crystal	symmetry	theory	remark	result
BaSr<sub>2</sub>NiS<sub>4</sub>	C2/c, monoclinic	r2SCAN meta-GGA	not the ground state	magnetic moment 2.0 μB/formula unit
Magnéli phase Ti<sub>6</sub>O<sub>11</sub>	P-1, triclinic	r2SCAN+U	-	total magnetic moment 0.00 μB per formula unit
HfIrGe	Pnma	r2SCAN meta-GGA	-	total spin moment per formula unit 0.00 μB
NiAs-type MoN	-	r2SCAN meta-GGA	-	net magnetic moment 0.00 μB/formula unit
LiCo(SO<sub>4</sub>)<sub>2</sub>	P-4, tetragonal	r2SCAN+U	-	total spin moment per formula unit 0.00 μB
MgNbFe<sub>2</sub>	Fm-3m, cubic	AM05	another spin order may be lower	magnetic moment 0.78 μB per formula unit
YPdSn	Pnma, orthorhombic	r2SCAN meta-GGA	-	total spin moment per formula unit 0.00 μB
Fe<sub>3</sub>CoNi	Cmcm, orthorhombic	DFT-LDA	another spin order may be lower	total spin moment 9.12 μB per formula unit
Nb<sub>21</sub>S<sub>8</sub>	I4/m, tetragonal	r2SCAN+rVV10	-	total magnetic moment 0.00 μB/formula unit
Ti<sub>4</sub>CO	I4<sub>1</sub>md, tetragonal	r2SCAN meta-GGA	-	net magnetic moment 0.00 μB per formula unit
Sc<sub>5</sub>Sb<sub>4</sub>Te	Immm, orthorhombic	r2SCAN+rVV10	-	net moment 0.00 μB/formula unit
V<sub>2</sub>AlB<sub>6</sub>	P6/mmm, hexagonal	GGA-PBEsol	-	net moment per formula unit 0.00 μB